First-principles data

Formula & Symmetry & Theory & Result \\
\hline
Hg$_{6}$Mg$_{2}$Sr & Immm, #71 & DFT-r2SCAN & unit-cell volume 448.7 Å³; number of formula units Z 2; volume per atom 24.93 Å³ \\
Ga$_{3}$PtSc$_{4}$ & Amm2, #38 & DFT-r2SCAN & unit-cell volume 309.4 Å³; number of formula units Z 2 \\
Ba2GeO4 & Fddd & AM05 & unit-cell volume 1044 Å³; number of atoms in the cell 56 \\
NbSi$_{3}$C$_{4}$ & R3m, #160 & DFT-r2SCAN & unit-cell volume (hexagonal axes, Z = 3) 271.4 Å³ \\
Hg$_{2}$CdZnSeTe$_{3}$ & Pmm2, #25 & DFT-r2SCAN & unit-cell volume 255.4 Å³; number of formula units Z 1 \\
Ti7NiSi8 & Cm & PET-OMat-S (machine-learned potential) & unit-cell volume 470.8 Å³; number of atoms in the cell 32 \\
GeSiO4 & Cmmm & DFT-PBEsol & unit-cell volume 103.5 Å³; number of formula units Z 2 \\
Os$_{4}$Mo$_{4}$V$_{3}$Ta$_{5}$ & P$\bar{4}$3m, #215 & SevenNet-l3i5 (machine-learned potential) & unit-cell volume (16 atoms) 251.0 Å³ \\